Simulation summary

Calculations on NaLaTc2O6 (R32) with HSE06 yield a volume of the unit cell (hexagonal axes, 30 atoms) of 355.2 Å³ and a volume per atom of 11.84 Å³.
Calculations on MoAu7 (P-6m2) with PBEsol yield a unit cell volume (Z = 1) of 134.5 Å³.
Calculations on GeSSe (P1) with LDA yield a conventional cell volume of 283.0 Å³ and a number of formula units Z of 4.
With PET-MAD-S 1.6+D3(BJ) (machine-learned potential), we obtain for Rb2ZrCl2Br4 (C2/m) a volume of the unit cell of 563.9 Å³ and a number of formula units Z of 2.